Calculated properties

Within DFT-r2SCAN, CuIn5 (Cmmm) (remark: doubtful: the k-mesh, or the interpolation on it, may be too coarse) is found to have a density of states within about 0.2 eV of the Fermi level of 0.450 states/eV per atom.
non-crystalline PbO–Ga2O3 (75 mol% PbO, 25 mol% Ga2O3) was studied in r²SCAN+rVV10 (remark: a learned potential made the glass), where its density equals 7.23 g/cm³.
Al9NiMg (P63/mmc) was studied in DFT-r2SCAN, where its formation energy equals -0.1 eV per atom.
Within r²SCAN+rVV10, InScBa2S5 (Cmc21) (at a temperature of 600 K) is found to have a frequency below which heat is carried in 100 nm grains (50%) of 46 cm-1 and a frequency below which heat is carried in 100 nm grains (90%) of 131 cm-1.